Computed values

Task: estimate the r2SCAN result for La4RuCu (space group C2/c).
Answer: hyperbolic spectral bandwidth Δ(ħω) 0.00 eV and absorptive part ε_2 of the interband dielectric function averaged from 800 to 2500 nm 51

Q: What does r2SCAN give for Fe6Ga (space group R-3m)?
A: The hyperbolic spectral bandwidth Δ(ħω) is 0.00 eV and the absorptive part ε_2 of the interband dielectric function averaged from 800 to 2500 nm is 33.

Task: estimate the r2SCAN result for tetragonal intermetallic LaAg3Au (space group I4mm).
Answer: hyperbolic spectral bandwidth Δ(ħω) 0.00 eV and absorptive part ε_2 of the interband dielectric function averaged from 800 to 2500 nm 43

Task: estimate the r2SCAN result for monoclinic lanthanum scandium zirconium arsenide La2ScZrAs4 (space group P2/m).
Answer: hyperbolic spectral bandwidth Δ(ħω) 0.00 eV and absorptive part ε_2 of the interband dielectric function averaged from 800 to 2500 nm 3.7

Task: estimate the r2SCAN result for tetragonal intermetallic Sr2NiPt3Ga4 (space group P-4m2).
Answer: hyperbolic spectral bandwidth Δ(ħω) 0.00 eV and absorptive part ε_2 of the interband dielectric function averaged from 800 to 2500 nm 42

Task: estimate the r2SCAN result for tetragonal intermetallic Fe2Rh5Cu (space group I4/mmm).
Answer: hyperbolic spectral bandwidth Δ(ħω) 0.00 eV and absorptive part ε_2 of the interband dielectric function averaged from 800 to 2500 nm 72

Q: What does r2SCAN give for monoclinic intermetallic La2PtZn2 (space group C2/m)?
A: The hyperbolic spectral bandwidth Δ(ħω) is 0.00 eV and the absorptive part ε_2 of the interband dielectric function averaged from 800 to 2500 nm is 44.

Q: What does r2SCAN give for triclinic intermetallic Ag3Zn2In2 (space group P-1)?
A: The hyperbolic spectral bandwidth Δ(ħω) is 0.00 eV and the absorptive part ε_2 of the interband dielectric function averaged from 800 to 2500 nm is 53.

Task: estimate the r2SCAN result for CaIrGaAl (space group Cmc21).
Answer: hyperbolic spectral bandwidth Δ(ħω) 0.00 eV and absorptive part ε_2 of the interband dielectric function averaged from 800 to 2500 nm 27

Q: What does r2SCAN give for tetragonal strontium nickel rhodium antimonide Sr2NiRh3Sb4 (space group P-4m2)?
A: The hyperbolic spectral bandwidth Δ(ħω) is 0.00 eV and the absorptive part ε_2 of the interband dielectric function averaged from 800 to 2500 nm is 31.

Q: What does r2SCAN give for monoclinic intermetallic Mg3Ag4Ga4 (space group C2/m)?
A: The hyperbolic spectral bandwidth Δ(ħω) is 0.00 eV and the absorptive part ε_2 of the interband dielectric function averaged from 800 to 2500 nm is 49.

Q: What does r2SCAN give for orthorhombic tin phosphide Sn2P (space group Cmcm)?
A: The hyperbolic spectral bandwidth Δ(ħω) is 0.00 eV and the absorptive part ε_2 of the interband dielectric function averaged from 800 to 2500 nm is 61.

Task: estimate the r2SCAN result for Sr3Pt2Si2 (space group Immm).
Answer: hyperbolic spectral bandwidth Δ(ħω) 0.77 eV and absorptive part ε_2 of the interband dielectric function averaged from 800 to 2500 nm 31

Task: estimate the r2SCAN result for orthorhombic intermetallic NbAl (space group Cmmm).
Answer: hyperbolic spectral bandwidth Δ(ħω) 0.00 eV and absorptive part ε_2 of the interband dielectric function averaged from 800 to 2500 nm 35

Q: What does r2SCAN give for Ca2Rh4Sn3 (space group Cmce)?
A: The hyperbolic spectral bandwidth Δ(ħω) is 0.00 eV and the absorptive part ε_2 of the interband dielectric function averaged from 800 to 2500 nm is 46.

Q: What does r2SCAN give for Y2Pt3ZnAl4 (space group P-4m2)?
A: The hyperbolic spectral bandwidth Δ(ħω) is 0.00 eV and the absorptive part ε_2 of the interband dielectric function averaged from 800 to 2500 nm is 36.

Q: What does r2SCAN give for tetragonal intermetallic Sc5HfAl4 (space group P4/mmm)?
A: The hyperbolic spectral bandwidth Δ(ħω) is 0.00 eV and the absorptive part ε_2 of the interband dielectric function averaged from 800 to 2500 nm is 29.

Task: estimate the r2SCAN result for orthorhombic intermetallic CaIrIn4 (space group Cmcm).
Answer: hyperbolic spectral bandwidth Δ(ħω) 0.00 eV and absorptive part ε_2 of the interband dielectric function averaged from 800 to 2500 nm 44

Task: estimate the r2SCAN result for tetragonal intermetallic Ti2Ta2Co (space group I4/mmm).
Answer: hyperbolic spectral bandwidth Δ(ħω) 0.00 eV and absorptive part ε_2 of the interband dielectric function averaged from 800 to 2500 nm 42

Task: estimate the r2SCAN result for trigonal intermetallic Ba2In6Sn (space group P-3m1).
Answer: hyperbolic spectral bandwidth Δ(ħω) 0.00 eV and absorptive part ε_2 of the interband dielectric function averaged from 800 to 2500 nm 52

Task: estimate the r2SCAN result for Li2CuAs (space group P63/mmc).
Answer: hyperbolic spectral bandwidth Δ(ħω) 0.08 eV and absorptive part ε_2 of the interband dielectric function averaged from 800 to 2500 nm 0.47

Task: estimate the r2SCAN result for monoclinic Ag6SeF5 (space group C2/m).
Answer: hyperbolic spectral bandwidth Δ(ħω) 0.36 eV and absorptive part ε_2 of the interband dielectric function averaged from 800 to 2500 nm 2.6

Task: estimate the r2SCAN result for orthorhombic TaH (tantalum monohydride) (space group Cccm).
Answer: hyperbolic spectral bandwidth Δ(ħω) 0.00 eV and absorptive part ε_2 of the interband dielectric function averaged from 800 to 2500 nm 30

Q: What does r2SCAN give for tetragonal intermetallic ScHfZr (space group I4mm)?
A: The hyperbolic spectral bandwidth Δ(ħω) is 0.00 eV and the absorptive part ε_2 of the interband dielectric function averaged from 800 to 2500 nm is 39.

Task: estimate the r2SCAN result for rhombohedral lanthanum yttrium scandium selenide La4YSc3Se8 (space group R-3m).
Answer: hyperbolic spectral bandwidth Δ(ħω) 0.00 eV and absorptive part ε_2 of the interband dielectric function averaged from 800 to 2500 nm 7.1

Q: What does r2SCAN give for trigonal intermetallic Sr3Au4In2Ga2 (space group P-3m1)?
A: The hyperbolic spectral bandwidth Δ(ħω) is 0.00 eV and the absorptive part ε_2 of the interband dielectric function averaged from 800 to 2500 nm is 21.

Q: What does r2SCAN give for orthorhombic intermetallic Y5CoAg2 (space group Pbam)?
A: The hyperbolic spectral bandwidth Δ(ħω) is 0.00 eV and the absorptive part ε_2 of the interband dielectric function averaged from 800 to 2500 nm is 39.

Task: estimate the r2SCAN result for tetragonal strontium nickel palladium antimonide Sr2NiPd3Sb4 (space group P-4m2).
Answer: hyperbolic spectral bandwidth Δ(ħω) 0.00 eV and absorptive part ε_2 of the interband dielectric function averaged from 800 to 2500 nm 31

Task: estimate the r2SCAN result for tetragonal ordered MgIn0.5Ga0.5 (space group P4/mmm).
Answer: hyperbolic spectral bandwidth Δ(ħω) 0.00 eV and absorptive part ε_2 of the interband dielectric function averaged from 800 to 2500 nm 21

Task: estimate the r2SCAN result for hexagonal yttrium zirconium iron boride YZrFe8B2 (space group P6/mmm).
Answer: hyperbolic spectral bandwidth Δ(ħω) 0.00 eV and absorptive part ε_2 of the interband dielectric function averaged from 800 to 2500 nm 42

Q: What does r2SCAN give for tetragonal intermetallic LaRh2In (space group P4/mmm)?
A: The hyperbolic spectral bandwidth Δ(ħω) is 0.00 eV and the absorptive part ε_2 of the interband dielectric function averaged from 800 to 2500 nm is 38.

Task: estimate the r2SCAN result for BaAu2ZnIn (space group I-4m2).
Answer: hyperbolic spectral bandwidth Δ(ħω) 0.00 eV and absorptive part ε_2 of the interband dielectric function averaged from 800 to 2500 nm 29